Calculated properties

Q: What does r²SCAN give for orthorhombic MgTi₂O₂(PO₄)₂ [Fdd2, no. 43]?
A: The electrons per atom (filled shells, Ti 3d) is 2.0, the band centre from the valence band top (filled shells, Ti 3d) is -3.19 eV, the electrons per atom (filled shells, P 3p) is 1.0, the band centre from the valence band top (filled shells, P 3p) is -5.19 eV, the electrons per atom (filled shells, O 2p) is 5.0 and the band centre from the valence band top (filled shells, O 2p) is -2.71 eV.

Q: What does r²SCAN give for BaPtNpO6 [P312]?
A: The electrons per atom (filled shells, Ba 5p) is 5.9, the band centre from the valence band top (filled shells, Ba 5p) is -10.93 eV, the electrons per atom (filled shells, Pt 5d) is 7.6, the band centre from the valence band top (filled shells, Pt 5d) is -3.87 eV, the electrons per atom (filled shells, Np 6d) is 1.6 and the band centre from the valence band top (filled shells, Np 6d) is -4.20 eV.